Task: estimate the optB88-vdW result for the cesium rhodium fluoride Cs3RhF6 (Fm-3m).
Answer: cell volume V (40 atoms) 854.0 Å³ and volume per atom 21.35 Å³

Task: estimate the r2SCAN result for ordered Mg0.5Zn0.5Pd (Fm-3m).
Answer: cell volume V (16 atoms) 234.6 Å³ and volume per atom 14.66 Å³

Task: estimate the r2SCAN result for PdNiGeSi (Pmn2_1).
Answer: cell volume V (Z = 2) 112.8 Å³

Q: What does r2SCAN give for Cs2UB2O7 (C2/c)?
A: The cell volume V is 841.9 Å³ and the number of atoms in the cell is 48.

Q: What does AM05 give for Y3Si (Pm-3m)?
A: The cell volume V (4 atoms) is 97.03 Å³.

Task: estimate the r2SCAN result for the calcium magnesium selenide CaMg5Se6 (Cm).
Answer: cell volume V 663.6 Å³ and number of formula units Z 2

Task: estimate the r2SCAN+rVV10 result for Cs3Cr2H3F6 (Cm).
Answer: cell volume V (Z = 2) 496.7 Å³

Q: What does r2SCAN give for NiSn4 intermetallic (Fddd)?
A: The cell volume V is 945.2 Å³ and the number of atoms in the cell is 40.

Q: What does r2SCAN+rVV10 give for the potassium gallium telluride KGaTe (Cmcm)?
A: The cell volume V is 381.7 Å³ and the number of atoms in the cell is 12.

Q: What does r2SCAN+rVV10+SOC give for InPbI2Br (Cm)?
A: The cell volume V is 780.1 Å³ and the number of formula units Z is 4.

Q: What does HSE12s give for the vanadium molybdenum carbide VMoC2 (R3m)?
A: The cell volume V (hexagonal axes, 12 atoms) is 112.4 Å³.

Task: estimate the r2SCAN+rVV10 result for SbTeSe (C2/m).
Answer: cell volume V 365.9 Å³ and number of atoms in the cell 12

Task: estimate the rVV10 result for PNO2Br6 (C2/m).
Answer: cell volume V (20 atoms) 497.2 Å³

Q: What does PET-MAD-S 1.6 (machine-learned potential) give for RbZnBi (P4/nmm)?
A: The cell volume V (6 atoms) is 198.7 Å³.

Q: What does PBEsol give for the sodium lanthanum selenide Na2LaSe (P4/nmm)?
A: The cell volume V is 266.0 Å³ and the number of atoms in the cell is 8.

Q: What does r2SCAN give for Cd5Se4Te (Immm)?
A: The cell volume V is 482.6 Å³ and the number of formula units Z is 2.

Q: What does r2SCAN give for the zirconium sulfide Zr5S8 (R-3m)?
A: The cell volume V (hexagonal axes, Z = 3) is 824.2 Å³ and the volume per atom is 21.13 Å³.

Q: What does PET-OMat-S (machine-learned potential) give for IrPd intermetallic (R-3m)?
A: The cell volume V (hexagonal axes) is 88.74 Å³ and the number of formula units Z is 3.

Task: estimate the PBEsol result for MgPt2Zn3 intermetallic (Cmmm).
Answer: cell volume V 191.2 Å³ and number of formula units Z 2

Task: estimate the rev-vdW-DF2 result for AlB3N4 (Pmm2).
Answer: cell volume V 79.73 Å³ and number of formula units Z 1

Q: What does r2SCAN+rVV10 give for the sodium strontium arsenide NaSrAs (Pnma)?
A: The cell volume V is 321.4 Å³ and the number of atoms in the cell is 12.

Task: estimate the r2SCAN result for the copper tantalum sulfide CuTa3S6 (Cm).
Answer: cell volume V 733.6 Å³, number of formula units Z 4 and volume per atom 18.34 Å³

Task: estimate the PBEsol result for MgY2Al (Fm-3m).
Answer: cell volume V (16 atoms) 386.5 Å³

Task: estimate the HSE06 result for Ga5N2As3 (R3m).
Answer: cell volume V (hexagonal axes, 30 atoms) 540.6 Å³